## La4SbAsTe2 (No. 10)
r2SCAN+rVV10 results
stiffness coefficient c46: 22.7 GPa

## cobalt rhodium titanium selenide (CoRhTiSe4) (No. 8)
r2SCAN results
remark: elastically unstable
stiffness coefficient c11: 84.6 GPa
stiffness coefficient c12: 15.7 GPa
stiffness coefficient c13: 51.5 GPa
stiffness coefficient c22: 133 GPa
stiffness coefficient c23: 57.5 GPa
stiffness coefficient c33: 149 GPa